{"compound": "Br6Cs5Ga", "space_group": "C2/m, #12", "method": "r2SCAN+SOC", "spin-orbit-induced spin splitting in the valence band [meV]": 0.00, "spin-splitting coefficient αVB [eV Å]": 0.00, "conduction-band spin splitting Δc [meV]": 0.00, "conduction-band spin-splitting constant α [eV Å]": 0.00}
{"compound": "Al2Au8Zn", "space_group": "C2/m, #12", "method": "DFT (r2SCAN)", "partial DOS of Au 5d states at EF per eV and Au atom": 0.049, "partial DOS of Zn 3d states at EF per eV and Zn atom": 0.004, "partial DOS of Al 3p states at EF per eV and Al atom": 0.26}
{"compound": "FeLi4O6Zr", "space_group": "C2, #5", "method": "r2SCAN+U", "Fe–O nearest-neighbor distance [Å]": 1.85, "Li–O nearest-neighbor distance [Å]": 2.03, "Zr–O nearest-neighbor distance [Å]": 2.05}
{"compound": "BaCu3Se3", "space_group": "Pm-3n, #223", "method": "DFT (r2SCAN)", "average QTAIM atomic volume of Ba [Å^3]": 29.1, "average QTAIM atomic volume of Cu [Å^3]": 14.8, "average QTAIM atomic volume of Se [Å^3]": 27.4}
{"compound": "O3SrZn2", "space_group": "Immm, #71", "method": "optB86b-vdW", "remark": "doubtful: it includes the strain energy of another functional's geometry", "E_f [eV per atom]": -2.03}
{"compound": "Br5MnRb2", "space_group": "I4mm, #107", "method": "r2SCAN+U+rVV10", "energy above the ground-state hull [meV atom⁻¹]": 45, "density ρ [g/cm3]": 3.74}
{"compound": "Al2NTa3", "space_group": "P4132, #213", "method": "DFT (r2SCAN)", "stiffness coefficient c11 [GPa]": 382, "stiffness coefficient c12 [GPa]": 149, "stiffness coefficient c44 [GPa]": 144}
{"compound": "chalcopyrite cadmium silicon diarsenide", "system": "at p = 1 GPa", "method": "SCAN+rVV10", "atomic volume [Å3/atom]": 23.3}
{"compound": "Sr2FeHfO6", "space_group": "Fm-3m", "method": "r2SCAN+U", "intensity reflection coefficient at 450 nm [%]": 11, "intensity reflection coefficient at 550 nm [%]": 6, "intensity reflection coefficient at 633 nm [%]": 6, "intensity reflection coefficient at 650 nm [%]": 6}
{"compound": "C13H22N2O", "space_group": "P-1, #2", "method": "r2SCAN+rVV10", "dE_g/dP [meV/GPa]": 11.5, "calculated slope of Eg versus the natural logarithm of volume [eV]": -0.13, "calculated logarithmic volume derivative of the minimum direct bandgap [eV]": -0.30, "incompressibility K [GPa]": 11.4}
{"compound": "Ca2ScY", "space_group": "P4mm, #99", "method": "DFT (r2SCAN)", "Y 4d PDOS per atom integrated over occupied states": 2.3, "EF-referenced center of mass of the occupied Y 4d partial DOS [eV]": -0.77, "Sc 3d PDOS per atom integrated over occupied states": 1.8, "EF-referenced center of mass of the occupied Sc 3d partial DOS [eV]": -0.64}
{"compound": "CdPd7", "space_group": "Fm-3m, #225", "system": "(110) in-plane biaxial strain of -1.2%", "method": "PET-OMat-S (machine-learned potential)", "atomic volume [Å3/atom]": 15.7}
{"compound": "F6FeIRb2", "space_group": "I4/mmm, #139", "method": "r2SCAN+U", "E_f [eV per atom]": -2.37}
{"compound": "HfNb", "space_group": "Imma", "method": "DFT (r2SCAN)", "Vzz(Hf) [×10²¹ V/m²]": -3.75, "asymmetry parameter η of the Hf EFG tensor": 0.50, "magnitude of the Hf quadrupole coupling constant [MHz]": 305, "highest pure quadrupole resonance frequency of hafnium [MHz]": 63.7, "Vzz(Nb) [×10²¹ V/m²]": 4.31, "asymmetry parameter η of the Nb EFG tensor": 0.21}
{"compound": "CaNiO8P2Sr", "space_group": "P-1, #2", "method": "r2SCAN+U", "average QTAIM atomic volume of Sr [Å^3]": 17.2, "average QTAIM atomic volume of Ca [Å^3]": 11.5, "average QTAIM atomic volume of Ni [Å^3]": 9.5, "average QTAIM atomic volume of P [Å^3]": 2.8, "average QTAIM atomic volume of O [Å^3]": 14.8}
{"compound": "InN3W", "space_group": "Pmc21, #26", "method": "hybrid DFT (HSE06)", "calculated min. direct gap [eV]": 1.983, "median of the optical transition energies [eV]": 4.806}
{"compound": "Ta2PtSe6", "space_group": "C2/m", "method": "r2SCAN+rVV10", "absorptive part of the interband relative permittivity at 0.5 eV": 8.7, "absorptive part of the interband relative permittivity at 0.75 eV": 6.6, "absorptive part of the interband relative permittivity at 1 eV": 3.7, "absorptive part of the interband relative permittivity at 1.25 eV": 2.9, "absorptive part of the interband relative permittivity at 1.5 eV": 4.7, "absorptive part of the interband relative permittivity at 2 eV": 6.5}
{"compound": "IrPtAl2", "space_group": "P4/mmm", "method": "DFT (r2SCAN)", "ωp [eV]": 6.14, "RMS Fermi velocity [×10⁵ m/s]": 8.53, "ρ·λ [×10⁻¹⁶ Ω m²]": 11.7, "lowest plasma frequency ωp [eV]": 3.91, "ωp,max [eV]": 7.00, "product of bulk resistivity and mean free path (ρ0λ) along the optimal axis [×10⁻¹⁶ Ω m²]": 8.83}
{"compound": "B2GeIr5Sc2", "space_group": "P4/mbm, #127", "method": "DFT (r2SCAN)", "free-carrier plasma energy without interband screening [eV]": 3.37, "minimum unscreened plasma energy over polarizations [eV]": 2.04, "lowest volume plasmon energy Ep [eV]": 21.82, "solar absorptance of an opaque sample [%]": 49, "daylight transmittance of a 10 nm film [%]": 21, "width of the hyperbolic frequency range [eV]": 0.00}
{"compound": "film of tetragonal K2HgO2(001) on inverse perovskite K3AuO(100), lattice match 2", "method": "r2SCAN+rVV10 with HSE06 band edges", "valence band offset ΔEv (positive if lower in K3AuO) [eV]": -0.844, "conduction band offset ΔEc (positive if lower in K3AuO) [eV]": 1.04}
{"compound": "SnZn2Zr2", "space_group": "Immm, #71", "method": "DFT (r2SCAN)", "E_f [eV per atom]": -0.36}
{"compound": "BiCaCl6K", "space_group": "P-31c, #163", "method": "r2SCAN+SOC", "spin-orbit-induced spin splitting in the valence band [meV]": 0.00, "spin-splitting coefficient αVB [eV Å]": 0.00, "conduction-band spin splitting Δc [meV]": 0.00, "conduction-band spin-splitting constant α [eV Å]": 0.00}
{"compound": "BaMg2Au", "space_group": "Cmcm", "method": "DFT (r2SCAN)", "absorptive part of the interband relative permittivity at 0.5 eV": 70, "absorptive part of the interband relative permittivity at 0.75 eV": 44, "absorptive part of the interband relative permittivity at 1 eV": 27, "absorptive part of the interband relative permittivity at 1.25 eV": 19, "absorptive part of the interband relative permittivity at 1.5 eV": 19, "absorptive part of the interband relative permittivity at 2 eV": 13}
{"compound": "HfTi3Si2C6", "space_group": "P3m1", "system": "+1.5% biaxial strain in the (0001) plane", "method": "DFT (r2SCAN)", "frequency of the lowest Γ-point optical mode (negative values denote imaginary frequencies) [cm^-1]": 49.13}
{"compound": "CaO2Sr", "space_group": "P4/mmm, #123", "method": "r2SCAN0", "E_f [eV per atom]": -3.03}
{"compound": "rhombohedral perovskite lanthanum aluminium oxide", "system": "Ca_La-Ca_La associate", "method": "hybrid DFT (HSE06)", "pairing energy (positive if bound) for Ca_La[-1] + Ca_La[-1] ⇌ (Ca_La-Ca_La)[-2] [eV]": -0.16}
{"compound": "TaW6Mo5", "space_group": "Immm", "method": "DFT (r2SCAN)", "shear modulus of elasticity [GPa]": 141, "elastic modulus (E) [GPa]": 363, "Poisson's ratio": 0.29, "density ρ [g/cm3]": 15.3, "incompressibility K [GPa]": 291, "universal anisotropy index A^U": 0.10}
{"compound": "CdIn4P4S(01-120)", "space_group": "R3m, #160", "system": "CdIn4P4S termination above CdIn4P4S, from the bulk band edges", "method": "r2SCAN+rVV10", "conduction band minimum below the vacuum level [eV]": 4.40}
{"compound": "B2C6Ca", "space_group": "Fmm2, #42", "system": "300 K", "method": "DFT (r2SCAN)", "cutoff frequency for 50% of the phonon heat transport in 100 nm grains [cm^-1]": 490, "cutoff frequency for 90% of the phonon heat transport in 100 nm grains [cm^-1]": 829}
{"compound": "glassy Sc40O60", "system": "V_O, site-averaged", "method": "hybrid DFT (HSE06)", "remark": "this method missed its lab check; a learned potential made the glass; only 1 of 6 sites gave a value", "vertical transition level (0 → -1) relative to the valence band maximum [eV]": 5.79, "0 → -1 charge transition level below the conduction band bottom, atoms fixed in the relaxed structure of charge state 0 [eV]": -0.20}
{"compound": "GaMn2Mo", "space_group": "P4/mmm, #123", "method": "DFT (r2SCAN)", "mean atoms-in-molecules (AIM) charge on Mn [e]": 0.27, "mean atoms-in-molecules (AIM) charge on Mo [e]": -0.09, "mean atoms-in-molecules (AIM) charge on Ga [e]": -0.44}
{"compound": "AsCu3S2Se2", "space_group": "Cmm2, #35", "method": "r2SCAN-L", "atomic volume [Å3/atom]": 20.1}